{"formula": "NaPb2Mn2V3O12", "sg": "I4_1/acd", "case": "temperature: 300", "xc": "Boltzmann equation in r2SCAN+U", "mean width of the phonons, as a share of their frequency, in r2SCAN+U at 300 K [%]": 5.6, "share of the lattice thermal conductivity that is tunnelling between modes in r2SCAN+U at 300 K [%]": 67}